Na2LiMg2In3 [P-4m2, No. 115] by r2SCAN -> magnetic moment 0.00 μB/formula unit
Co3Fe2Ni5 [P4/mmm, No. 123] by PBE (remark: another spin order may be lower) -> magnetic moment 14.44 μB/formula unit
UNiSb2 [P4/nmm] by BEEF-vdW (remark: not the ground state) -> magnetic moment 2.02 μB/formula unit
KMnInCl4 [P21/m] by r²SCAN+U+rVV10 -> magnetic moment 0.00 μB/formula unit
HgZn2BeSe4 [I-4, No. 82] by r2SCAN -> magnetic moment 0.00 μB/formula unit
SnV2O7 [Pa-3, No. 205] by r²SCAN+U -> magnetic moment 0.00 μB/formula unit
NiAl2O5 [C2/m, No. 12] by r²SCAN+U -> magnetic moment 0.00 μB/formula unit
SeO2 [P212121, No. 19] by r²SCAN+rVV10 -> magnetic moment 0.00 μB/formula unit